Simulation summary

Compound, Space group, Method, Result
La4SnBi2Te, I-4m2, r²SCAN+rVV10, energy above hull 12 meV/atom; cohesive energy 4.86 eV/atom; states at Fermi level 0.16 per eV per atom; unenhanced Sommerfeld coefficient 2.96 mJ/(mol K²); density 7.13 g/cm³; formation energy with spin-orbit coupling -1.361 eV/atom
Sc6RuZn5, Cmmm, r2SCAN, energy above hull 0.0 meV/atom; cohesive energy 3.62 eV/atom; states at Fermi level 0.65 per eV per atom; unenhanced Sommerfeld coefficient 18.4 mJ/(mol K²); density 5.34 g/cm³
CaZn13, Fm-3c, r2SCAN, vibrational entropy (50 K) 55 J/(mol K); vibrational entropy (100 K) 183 J/(mol K); vibrational entropy (200 K) 384 J/(mol K); vibrational entropy (298 K) 514 J/(mol K); vibrational entropy (600 K) 753 J/(mol K); vibrational entropy (1000 K) 930 J/(mol K)
ZnCoSnO4, Imma, r²SCAN+U, isochoric heat capacity (50 K) 18.2 J/(mol K); isochoric heat capacity (100 K) 53.2 J/(mol K); isochoric heat capacity (200 K) 107.8 J/(mol K); isochoric heat capacity (298 K) 135.8 J/(mol K); isochoric heat capacity (600 K) 163.1 J/(mol K); isochoric heat capacity (1000 K) 170.1 J/(mol K)
La3As2Se, P-3m1, r²SCAN+rVV10, energy above hull 8 meV/atom; cohesive energy 5.61 eV/atom; states at Fermi level 0.30 per eV per atom; unenhanced Sommerfeld coefficient 4.20 mJ/(mol K²); density 6.16 g/cm³
Ba3SiO5, I4/mcm, r2SCAN, vibrational entropy (50 K) 30.6 J/(mol K); vibrational entropy (100 K) 88.2 J/(mol K); vibrational entropy (200 K) 180.9 J/(mol K); vibrational entropy (298 K) 248.4 J/(mol K); vibrational entropy (600 K) 385.2 J/(mol K); vibrational entropy (1000 K) 495.0 J/(mol K)
SrNb2As2, I4/mmm, r2SCAN, energy above hull 55 meV/atom; cohesive energy 4.95 eV/atom; states at Fermi level 0.39 per eV per atom; unenhanced Sommerfeld coefficient 4.60 mJ/(mol K²); density 6.34 g/cm³
TcPt3, I4/mmm, r2SCAN, energy above hull 54 meV/atom; cohesive energy 5.95 eV/atom; states at Fermi level 0.57 per eV per atom; unenhanced Sommerfeld coefficient 5.36 mJ/(mol K²); density 18.92 g/cm³; formation energy with spin-orbit coupling -0.109 eV/atom